## glassy Se70Ge25S5
r²SCAN+rVV10 results
remark: a learned potential made the glass; this method failed its lab check; its conductivities tend to be low
κAF(100 K): 0.117 W m⁻¹ K⁻¹
κAF(150 K): 0.125 W m⁻¹ K⁻¹
κAF(200 K): 0.128 W m⁻¹ K⁻¹
κAF(250 K): 0.130 W m⁻¹ K⁻¹
κAF(400 K): 0.133 W m⁻¹ K⁻¹
κAF(500 K): 0.133 W m⁻¹ K⁻¹

## CdCuAgGeSe4 in I-4, (1 0 1) face, outermost layer half a layer of Cd, subsurface Se, from the bulk band edges
r²SCAN+rVV10 results
surface electron affinity (EA): 4.97 eV

## IrMnBr6 in P-31m
HSE06 results
computed band gap in one spin channel: 3.14 eV

## monoclinic K2TeBr6
r²SCAN+rVV10 results
electron band mass: 0.78 m_e

## Fm-3m KCl(100) on Ia-3 In2O3(100)
r²SCAN+rVV10 results
smallest cross-interface atomic separation: 2.49 Å

## C5H4CaN2O5 in P21/c
r²SCAN+rVV10 results
electron effective mass along c: 1.5 m_e
b-axis electron effective mass: 3.3 m_e
effective electron mass along a*: 21 m_e

## Cu2P7 in C2/m, vacant copper site (Va_Cu), 4i Wyckoff site with reduced coordinates (0.38, 0, 0.21)
HSE06 results
(0/−1) thermodynamic transition level above the valence band edge: 0.04 eV
(0/−1) thermodynamic transition level below the conduction band edge: 1.24 eV

## Sr2CaB2O6 in C2/m, conduction electrons
HSE06+SOC results
Seebeck coefficient at 900 K and a carrier concentration of 1e+18 cm⁻³: -569 μV K⁻¹
Seebeck coefficient at 900 K and a carrier concentration of 1e+19 cm⁻³: -372 μV K⁻¹
Seebeck coefficient at 900 K and a carrier concentration of 1e+20 cm⁻³: -185 μV K⁻¹

## Ti4Lu2O11 in C2/c, zirconium atom occupying a lutetium lattice site (Zr_Lu)
r²SCAN with HSE06 band edges results
remark: further charges may be stable
(+1/0) thermodynamic transition level above the valence band edge: 4.15 eV
(+1/0) thermodynamic transition level below the conduction band edge: 0.65 eV

## Zn4SSeTe2 in P3m1
PBEsol results
lowest optical phonon frequency at Γ (imaginary shown as negative): 34.66 1/cm

## wurtzite InAs in P63mc, holes
r²SCAN+SOC results
remark: The undoped crystal's own electrons and holes change the coefficient by 10 μV/K or more up to 10¹⁸ per cm³ at 300 K, up to 10¹⁹ at 600 K and up to 10¹⁹ at 900 K, and the second set's often at heavier doping and lower temperature too. Those values, of which some even have their sign reversed, hang on the gap, and on giving electrons and holes the same relaxation time. r2SCAN usually makes a gap too narrow. HSE06 gives these bands a gap of 0.36 eV
Seebeck coefficient at 600 K and a carrier concentration of 1e+18 cm⁻³: -85 μV K⁻¹
Seebeck coefficient at 600 K and a carrier concentration of 1e+19 cm⁻³: 244 μV K⁻¹
Seebeck coefficient at 600 K and a carrier concentration of 1e+20 cm⁻³: 173 μV K⁻¹
Seebeck coefficient at 600 K and a carrier concentration of 1e+21 cm⁻³: 73 μV K⁻¹

## C49 zirconium disilicide (021)/monoclinic zirconium triselenide (001) junction
r²SCAN+rVV10 results
smallest cross-interface atomic separation: 2.30 Å
interfacial dipole shift: 0.05 eV